formula & space group & theory & result \\
\hline
La₃YCu₄ & P4/mmm & DFT (r2SCAN) & second-order elastic constant C11 91.1 GPa; second-order elastic constant C12 43.3 GPa; second-order elastic constant C13 45.1 GPa; second-order elastic constant C33 97.2 GPa; second-order elastic constant C44 22.3 GPa; second-order elastic constant C66 27.1 GPa \\
KNiAl2(PO4)3·2H2O & C2/c & r2SCAN+U & second-order elastic constant C46 2.4 GPa \\
Sn₅BiSb₄ & I4/mmm & r2SCAN+rVV10 & second-order elastic constant C11 97.3 GPa; second-order elastic constant C12 59.5 GPa; second-order elastic constant C13 19.0 GPa; second-order elastic constant C33 145 GPa; second-order elastic constant C44 18.8 GPa; second-order elastic constant C66 60.4 GPa \\
RhPd₂Al₃ & P4/mmm & DFT (r2SCAN) & second-order elastic constant C11 262 GPa; second-order elastic constant C12 138 GPa; second-order elastic constant C13 157 GPa; second-order elastic constant C33 228 GPa; second-order elastic constant C44 102 GPa; second-order elastic constant C66 94.1 GPa \\
Sc₂InB₂ & Cmmm & DFT (r2SCAN) & second-order elastic constant C44 120 GPa; second-order elastic constant C55 128 GPa; second-order elastic constant C66 123 GPa \\
PbRhTeO₆ & P3̄1c & DFT (r2SCAN) & second-order elastic constant C11 220 GPa; second-order elastic constant C12 110 GPa; second-order elastic constant C13 54.6 GPa; second-order elastic constant C33 92.6 GPa; second-order elastic constant C44 41.4 GPa; second-order elastic constant C15 14.4 GPa \\
Y₅Mn₂Te₂ & Cmcm & r2SCAN+rVV10 & second-order elastic constant C11 101 GPa; second-order elastic constant C12 35.7 GPa; second-order elastic constant C13 37.8 GPa; second-order elastic constant C22 101 GPa; second-order elastic constant C23 46.8 GPa; second-order elastic constant C33 95.9 GPa \\
Ca₆Zn₅Al & Cmmm & DFT (r2SCAN) & second-order elastic constant C11 74.6 GPa; second-order elastic constant C12 6.3 GPa; second-order elastic constant C13 29.3 GPa; second-order elastic constant C22 75.8 GPa; second-order elastic constant C23 28.4 GPa; second-order elastic constant C33 54.0 GPa \\
NaC3O3N3H3Cl & P63/mmc & DFT (r2SCAN) & second-order elastic constant C11 88.7 GPa; second-order elastic constant C12 52.5 GPa; second-order elastic constant C13 8.5 GPa; second-order elastic constant C33 35.1 GPa; second-order elastic constant C44 3.7 GPa \\
CaMgCuGa & C2/m & DFT (r2SCAN) & second-order elastic constant C46 4.0 GPa \\
ordered Sn₀.₅Si₀.₅F₃ & C2/c & DFT (r2SCAN) & second-order elastic constant C11 69.8 GPa; second-order elastic constant C12 4.6 GPa; second-order elastic constant C13 12.1 GPa; second-order elastic constant C22 51.8 GPa; second-order elastic constant C23 20.2 GPa; second-order elastic constant C33 59.1 GPa \\
Bi₃O₄Cl & C2/c & DFT (r2SCAN) & second-order elastic constant C44 23.5 GPa; second-order elastic constant C55 18.1 GPa; second-order elastic constant C66 21.8 GPa; second-order elastic constant C15 1.1 GPa; second-order elastic constant C25 3.6 GPa; second-order elastic constant C35 -12.5 GPa \\
Ag3Sc3ZrSe8 & R-3m & DFT (r2SCAN) & second-order elastic constant C11 112 GPa; second-order elastic constant C12 37.5 GPa; second-order elastic constant C13 39.1 GPa; second-order elastic constant C33 73.1 GPa; second-order elastic constant C44 5.6 GPa; second-order elastic constant C14 -3.2 GPa \\
Ca3Zr2SnN6 & C2/m & DFT (r2SCAN) & second-order elastic constant C44 105 GPa; second-order elastic constant C55 105 GPa; second-order elastic constant C66 116 GPa; second-order elastic constant C15 6.0 GPa; second-order elastic constant C25 -6.4 GPa; second-order elastic constant C35 0.4 GPa \\
MnSc₂HfS₆ & R3 & DFT (r2SCAN) & second-order elastic constant C11 130 GPa; second-order elastic constant C12 62.6 GPa; second-order elastic constant C13 58.8 GPa; second-order elastic constant C33 134 GPa; second-order elastic constant C44 39.7 GPa; second-order elastic constant C14 -1.9 GPa \\
YMnF₅ & C2/c & r2SCAN+U & second-order elastic constant C11 186 GPa; second-order elastic constant C12 39.6 GPa; second-order elastic constant C13 63.2 GPa; second-order elastic constant C22 136 GPa; second-order elastic constant C23 71.0 GPa; second-order elastic constant C33 126 GPa \\